r2SCAN+U predicts that Ce₄ThO₉ (space group I4̄) has a ΔH_f of -3.89 eV per atom.